First-principles data

Task: estimate the r2SCAN result for orthorhombic CsPbBr3 (uniaxial strain ∥ [100]: +2.4%).
Answer: d_max from Pb to its first coordination shell 3.238 angstrom and mean strain normal to the load axis -0.746 %